Computed values

InGaAl2P2Sb2 (space group Pm) | DFT (r2SCAN) | volume of the unit cell (8 atoms) 207.0 Å³ | volume per atom 25.87 Å³
Cu₃TaAs₂I₂ (space group Cm) | DFT-PBEsol | volume of the unit cell (Z = 4) 760.6 Å³ | volume per atom 23.77 Å³
PbAu₃O₆ (space group R3̄) | DFT (r2SCAN) | volume of the unit cell (hexagonal axes, 60 atoms) 837.6 Å³
CsAuCl₆ (space group R3̄) | r²SCAN+D3(BJ)-ATM | volume of the unit cell (hexagonal axes, Z = 3) 677.7 Å³
KRh₂Sb₂ (space group Pnma) | r²SCAN+rVV10 | volume of the unit cell (20 atoms) 469.2 Å³
K₄LiCuAsBi (space group Cm) | hybrid DFT (HSE06) | volume of the unit cell 521.2 Å³ | number of atoms in the cell 16 | volume per atom 32.58 Å³
CaLaYAg (space group P4mm) | DFT (r2SCAN) | volume of the unit cell 126.1 Å³ | number of formula units Z 1
fluorite-type SnO2 (space group Fm-3m) | DFT-PBEsol | volume of the unit cell (Z = 4) 139.2 Å³ | volume per atom 11.60 Å³
Cd5HgSe6 (space group P31m) | Stillinger-Weber (force field) | volume of the unit cell (12 atoms) 333.1 Å³
Ca₃AsBrCl₂ (space group P4/mmm) | GAM | volume of the unit cell (7 atoms) 204.6 Å³ | volume per atom 29.23 Å³
NaCl-type CaSe | r²SCAN+rVV10 | volume of the unit cell 205.8 Å³ | number of formula units Z 4
ZrTi₃S₈ (space group Cmmm) | PET-OMat-S (machine-learned potential) | volume of the unit cell 497.6 Å³ | number of atoms in the cell 24